Task: estimate the PBEsol result for Co4RuFeSc2C2 (space group #139).
Answer: conventional cell volume 222.4 Å³ and number of atoms in the cell 20